Mg2ZrIn (P4/mmm, tetragonal) was studied in PET-OMat-S (machine-learned potential), where its cell volume (Z = 1) equals 86.52 Å³. LaScS2 (R3m, rhombohedral) was studied in r²SCAN, where its unit-cell volume (hexagonal axes, 12 atoms) equals 260.2 Å³.